Computed values

[PET-OMAD-S (machine-learned potential)] rock-salt SrTe (Fm-3m): cell volume (8 atoms) = 288.5 Å³, volume per atom = 36.06 Å³
[PET-OMAD-S (machine-learned potential)] Nb₂MoAu (P4/mmm, No. 123): unit cell volume (Z = 1) = 67.25 Å³